Computed values

Crystal & Space group & Method & Remark & net magnetization [μ_B/atom] \\
\hline
CsLiSn$_{2}$O$_{3}$ & No. 167 & r2SCAN+rVV10 & - & 0.00 \\
Ni$_{4}$PdInP & No. 123 & DFT-r2SCAN & - & 0.00 \\
ZnNi$_{2}$O$_{3}$ & No. 164 & r2SCAN+U & - & 0.00 \\
LiScMgPt & No. 216 & DFT-r2SCAN & - & 0.00 \\
Re$_{2}$BeAl & No. 99 & DFT-r2SCAN & - & 0.00 \\
BiSiTe$_{3}$ & No. 148 & r2SCAN+rVV10 & - & 0.00 \\
Cs$_{3}$BiTeO$_{6}$ & No. 160 & DFT-HSE06 & - & 0.00 \\
CsBiCdCl$_{6}$ & No. 149 & r2SCAN+rVV10 & - & 0.00 \\
BaTiO$_{3}$ & No. 194 & r2SCAN+rVV10 & - & 0.00 \\
SrPbO$_{3}$ & No. 63 & DFT-r2SCAN & - & 0.00 \\
Sn(SeO$_{3}$)$_{2}$ & No. 14 & DFT-r2SCAN & - & 0.00 \\
chalcopyrite AgInTe$_{2}$ & - & r2SCAN+rVV10 & - & 0.00 \\
La7Ni3 & P63mc & DFT-r2SCAN & - & 0.00 \\
KSnAs & No. 186 & r2SCAN+rVV10 & - & 0.00 \\
AlO(OH) & No. 160 & HSE06+D3 & - & 0.00 \\
Gd$_{2}$InGe$_{2}$ & No. 127 & DFT-PBE & - & 0.00 \\
GdScCl$_{6}$ & No. 148 & DFT-r2SCAN & - & 0.88 \\
LiMn$_{5}$O$_{8}$ & No. 12 & r2SCAN+U & the magnetic order is undecided & 0.71 \\
Yb3As2 & R-3 & DFT-r2SCAN & - & 0.01 \\
LaBi$_{2}$O$_{4}$Br & No. 123 & r2SCAN+rVV10 & - & 0.00 \\
K$_{2}$NaFeO$_{3}$ & No. 67 & DFT-r2SCAN & - & 0.00 \\
MnAuZn$_{2}$ & No. 225 & DFT-r2SCAN & - & 1.02 \\
Ni9Al2O12 & C2/m & r2SCAN+U & - & 0.00 \\
ordered Cs$_{0.5}$Rb$_{0.5}$Cl & No. 123 & r2SCAN+rVV10 & - & 0.00 \\